Calculations on GeBiGaSe4 (space group I-4m2) with DFT (PBE) yield a volume of the conventional unit cell of 356.3 Å³ and a number of formula units Z of 2.